{"compound": "Nb₄GeC₂", "space_group": "Cmcm", "method": "DFT-r2SCAN", "permittivity at 633 nm (ε1)": -0.68, "permittivity at 633 nm (ε2)": 26}
{"compound": "K3LuSi2O7", "space_group": "P63/mmc", "method": "DFT-r2SCAN", "mean Bader charge (K) [e]": 0.85, "mean Bader charge (Lu) [e]": 2.27, "mean Bader charge (Si) [e]": 3.31, "mean Bader charge (O) [e]": -1.63}